| formula | space group | method | result |
|---|---|---|---|
| CdHg3Se4 | R3m | Stillinger-Weber (force field) | volume of the conventional unit cell (hexagonal axes) 672.8 Å³; number of formula units Z 3 |
| ZnCl2 | R-3m | DFT (LDA) | volume of the conventional unit cell (hexagonal axes) 175.3 Å³; number of atoms in the cell 9; volume per atom 19.47 Å³ |
| In₂GaAsSb₂ | Imm2, orthorhombic | PET-MAD-S 1.6 (machine-learned potential) | volume of the conventional unit cell 366.7 Å³; number of formula units Z 2 |
| SnZrPtSTe₄Se | Cm, monoclinic | DFT-PBEsol | volume of the conventional unit cell (18 atoms) 466.9 Å³ |
| CsPd₅SbS₂ | P4/mmm, tetragonal | DFT-PBEsol | volume of the conventional unit cell (Z = 1) 174.6 Å³; volume per atom 19.40 Å³ |
| AgSn₂Sb | R3̄m, rhombohedral | DFT-r2SCAN | volume of the conventional unit cell (hexagonal axes) 315.0 Å³; number of atoms in the cell 12 |
| Y3Ru2In | P4/mmm | DFT-r2SCAN | volume of the conventional unit cell 131.7 Å³; number of atoms in the cell 6 |
| BaSrRhO₃ | C2/m, monoclinic | DFT-PBEsol | volume of the conventional unit cell 375.8 Å³; number of atoms in the cell 24; volume per atom 15.66 Å³ |